r2SCAN+rVV10 gives tetragonal SnInAgSe4 (No. 82) an isochoric molar heat capacity at 50 K of 77.0 J/(mol K), an isochoric molar heat capacity at 100 K of 128.1 J/(mol K), an isochoric molar heat capacity at 200 K of 159.6 J/(mol K), an isochoric molar heat capacity at 298 K of 167.3 J/(mol K), an isochoric molar heat capacity at 600 K of 172.9 J/(mol K) and an isochoric molar heat capacity at 1000 K of 173.6 J/(mol K).

r²SCAN gives tetragonal IrRh2Fe (No. 139) an energy above the convex hull of 20 meV per atom, an atomization energy per atom of 5.78 eV per atom, a density of states at the Fermi level of 0.55 per eV per atom, a γ_band of 5.20 mJ/(mol K²), a volumetric mass density of 13.92 g/cm3 and a formation energy per atom including spin-orbit coupling of -0.116 eV per atom.

r2SCAN, harmonic gives YSi (Pnma) a first phonon band gap edge ratio from r2SCAN (upper/lower, 1 when there is no gap) of 1.24, a zero-point energy (r2SCAN) of 38.8 meV per atom and a r2SCAN phonon entropy Sph(298 K) of 55.6 J/(mol K).

r²SCAN gives orthorhombic Au2Y7Te2 (No. 44) an energy above the convex hull of 0.0 meV per atom, an atomization energy per atom of 4.63 eV per atom, a density of states at the Fermi level of 0.66 per eV per atom, a γ_band of 17.2 mJ/(mol K²), a volumetric mass density of 6.80 g/cm3 and a formation energy per atom including spin-orbit coupling of -0.984 eV per atom.